Mg8RhSn2 (Immm) / r2SCAN meta-GGA / electrons per atom (filled shells, Rh 4d) 9.0 / band centre from the Fermi level (filled shells, Rh 4d) -2.29 eV / electrons per atom (filled shells, Sn 5s) 1.8 / band centre from the Fermi level (filled shells, Sn 5s) -7.70 eV / electrons per atom (filled shells, Sn 5p) 4.4 / band centre from the Fermi level (filled shells, Sn 5p) -2.81 eV
HfInNb (I4mm) / DFT (PBEsol) (remark: without LO-TO splitting) / highest zone-center phonon 181 cm-1
O16Sn3Ti5 (P-4m2), temperature: 300 / r2SCAN+U / lattice thermal conductivity in its best direction at 300 K by the Boltzmann equation in r2SCAN+U 7.87 W/(m K) / mean lattice thermal conductivity with one isotope of each element at 300 K by the Boltzmann equation in r2SCAN+U 6.13 W/(m K) / share of the heat-carrying phonons' scattering that is by four-phonon collisions at 300 K by the Boltzmann equation in r2SCAN+U 12.0 % / free path beyond which half of the heat is carried at 300 K by the Boltzmann equation in r2SCAN+U 12.2 nm / lattice thermal conductivity along a at 300 K by the Boltzmann equation in r2SCAN+U 7.87 W/(m K) / lattice thermal conductivity along b at 300 K by the Boltzmann equation in r2SCAN+U 7.87 W/(m K)
ClNaSeSr (R3m) / DFT (PBEsol) / shear modulus (Hill average) 11.01 GPa / Young's modulus (Hill average) 28.62 GPa / elastic constant C11 51.15 GPa / elastic constant C12 18.70 GPa / elastic constant C13 14.10 GPa
ZnAs2O4 (zinc metaarsenite) (P2_1/c), substitutional N impurity at the O site (NO), at (0.39, 0.63, 0.08) on a 4e lattice site / r2SCAN+rVV10 with HSE06 band edges / zero phonon line (electron capture at charge 0) 3.12 eV / relaxation energy (electron capture at charge 0) 0.84 eV / mean phonon energy (electron capture at charge 0) 57 meV / lower bound on the Huang Rhys factor (electron capture at charge 0) 14.8 / classical barrier to nonradiative capture (electron capture at charge 0) 1.54 eV / emission peak if radiative (electron capture at charge 0) 2.28 eV
Ba7Pd4Au (Cm) / r2SCAN meta-GGA / nearest neighbours (Ba–Pd) 3.11 Å / nearest neighbours (Ba–Au) 3.26 Å
AgCuLa4 (P4/mmm) / r2SCAN meta-GGA / field gradient Vzz (Cu) -1.52 ×10²¹ V/m² / field gradient's asymmetry (Cu) 0.00 / quadrupole coupling size (Cu) 8.10 MHz / highest NQR line (Cu) 4.05 MHz / field gradient Vzz (Ag) -3.08 ×10²¹ V/m² / field gradient's asymmetry (Ag) 0.00
MnScSe3Tl (Cmcm) / r2SCAN+rVV10 shifted to the HSE06 gap / refractive index at long wavelengths 2.83 / electronic permittivity 7.98 / refractive index at 589 nm 3.22 / birefringence at long wavelengths 0.124 / birefringence at 589 nm 0.270 / onset of direct absorption at 1 per μm 2.37 eV
Ba6Nb4O18Sn (R-3m), for T = 600 K / r2SCAN meta-GGA / lattice thermal conductivity within one 100 nm grain (a) 1.8 W/(m K) / lattice thermal conductivity within one 100 nm grain (b) 1.8 W/(m K) / lattice thermal conductivity within one 100 nm grain (c) 1.2 W/(m K)
Tl3MgHg2F9 (P-3m1) / r2SCAN meta-GGA / distance to the next valence band 0.00 eV
amorphous As39Se55S6 / r2SCAN with HSE06's shift (remark: a learned potential made the glass) / refractive index at 1550 nm 2.835
Li5Mn3(PO4)4 (Pm) / HSE06 hybrid DFT / computed gap of one spin 5.58 eV
Cs3LiO16Ti7 (P1), substitutional Nb impurity at the Ti site (NbTi), 1a site at (0.28, 0.4, 0.37) / r2SCAN with HSE06 band edges / transition level above valence band (+1/0) 3.80 eV / transition level below conduction band (+1/0) 0.76 eV
γ-CuTi-type AgTi / BEEF-vdW / lowest optical phonon at the zone centre (negative if imaginary) 86.85 cm⁻¹
CoFe3MnNi (P4mm), (001) biaxial strain, ε = -0.8% / MEAM (force field) / energy relative to the unstrained cell 0.559 meV/atom / mean in-plane stress, positive in tension -0.943 GPa
CaLa2O6Sn (R-3) / r2SCAN meta-GGA / electron density of states mass 0.82 m_e / effective density of conduction states at 300 K 1.9e+19 per cm³ / distance to the next conduction band 0.04 eV / hole mass 1.5 m_e / hole density of states mass 3.1 m_e / effective density of valence states at 300 K 1.4e+20 per cm³
Ba2Pa2O7 (Imma) / HSE06 hybrid DFT / computed band gap 4.81 eV
B2C3Th2 (Pnnm) / r2SCAN+SOC (remark: The undoped crystal's own electrons and holes change the coefficient by 10 μV/K or more up to 10²¹ per cm³ at 300 K, up to 10²¹ at 600 K and up to 10²¹ at 900 K, and the second set's often at heavier doping and lower temperature too. Those values, of which some even have their sign reversed, hang on the overlap, and on giving electrons and holes the same relaxation time. r2SCAN can close a real gap. HSE06 gives these bands no gap) / undoped Seebeck coefficient (300 K) -18 μV/K / undoped Seebeck coefficient (600 K) -28 μV/K / undoped Seebeck coefficient (900 K) -33 μV/K
Ag5Cu, thin film exposing the (010) face, film thickness ca. 8 Å, Miller–Bravais indices {11-20} in the hexagonal parent, Au substitution at the outermost Ag positions / BEEF-vdW / computed band gap 0.00 eV
Al8LuMn4 (I4/mmm) / r2SCAN meta-GGA / elastic constant (C11) 243 GPa / elastic constant (C12) 29.9 GPa / elastic constant (C13) 33.5 GPa / elastic constant (C33) 204 GPa / elastic constant (C44) 77.7 GPa / elastic constant (C66) 76.4 GPa
C2N2TaW3 (Cm), +1.6% uniaxial strain parallel to [001] / r2SCAN meta-GGA / volume 10.6 Å³/atom
HgO2Sr (R-3m), free holes / HSE06+SOC / highest power factor over relaxation time (300 K) 17 ×10¹⁰ W/(m K² s) / highest power factor over relaxation time (600 K) 50 ×10¹⁰ W/(m K² s) / highest power factor over relaxation time (900 K) 72 ×10¹⁰ W/(m K² s)
Ni(O2)2F2 (Pca21) / r2SCAN+rVV10 / elastic constant (C11) 23.7 GPa / elastic constant (C12) 7.4 GPa / elastic constant (C13) 15.1 GPa / elastic constant (C22) 19.2 GPa / elastic constant (C23) 7.5 GPa / elastic constant (C33) 53.3 GPa
AuCuHgLa (C2/m), (2,2) superlattice / HSE06 hybrid DFT / volume 22.9 Å³/atom